First-principles data

- Ba3YPtRuO9 in C2/m: HSE06 calculated minimum vertical gap between the valence and conduction bands 1.68 eV
- ZnCdGe2N4 in I-4, #82: HSE06 calculated minimum vertical gap between the valence and conduction bands 2.48 eV